First-principles data

Task: estimate the DFT-LDA result for Ba2Sr2Se3Te (space group I4/mmm) (at 8 GPa) (remark: doubtful).
Answer: hole effective mass (harmonic mean over directions) 0.329 mₑ

Q: What does r2SCAN+D3(BJ)-ATM give for NaSc2BiO6 (space group #146) (remark: doubtful)?
A: The hole effective mass (harmonic mean over directions) is 5.002 mₑ.

Q: What does GGA-PBEsol give for Mg2HfGeO6 (space group #146) (under uniaxial strain of +2.4% in the [0001] direction)?
A: The hole effective mass (harmonic mean over directions) is 1.541 mₑ, the elastic strain energy is 3.618 meV atom⁻¹ and the uniaxial stress (tension positive) is 4.919 GPa.

Q: What does rVV10 give for C10H6B2F4N4 (space group C2/m) (remark: doubtful)?
A: The hole effective mass (harmonic mean over directions) is 2.278 mₑ.

Q: What does r²SCAN give for InGa3Al4N8 (space group P3m1) (at 12 GPa)?
A: The hole effective mass (harmonic mean over directions) is 0.847 mₑ.

Task: estimate the r²SCAN result for SrHgGeSe4 (space group #40) (pressurized to 3 GPa).
Answer: hole effective mass (harmonic mean over directions) 0.539 mₑ

Task: estimate the r²SCAN result for RbCdClBr2 (space group #11) (remark: doubtful).
Answer: hole effective mass (harmonic mean over directions) 3.372 mₑ

Q: What does OFR2 give for GeTiO3 (space group #99) (pressurized to 16 GPa)?
A: The hole effective mass (harmonic mean over directions) is 0.513 mₑ.

Task: estimate the DFT-LDA result for Cs2K2HgSb2 (space group #166).
Answer: hole effective mass (harmonic mean over directions) 1.159 mₑ

Q: What does r2SCAN+D3(BJ) give for Ga4SeS3 (space group #8)?
A: The hole effective mass (harmonic mean over directions) is 0.393 mₑ.

Task: estimate the r²SCAN result for Cs2Y2CaMgSe6 (space group #38).
Answer: hole effective mass (harmonic mean over directions) 1.806 mₑ

Q: What does N12 give for LiNbOsGe (space group #216)?
A: The hole effective mass (harmonic mean over directions) is 0.475 mₑ, the Hill-averaged shear modulus GH is 97.04 GPa, the isotropic Young's modulus in the Voigt–Reuss–Hill (VRH) scheme is 251.0 GPa, the elastic stiffness constant C11 is 281.9 GPa and the elastic stiffness constant C12 is 162.4 GPa.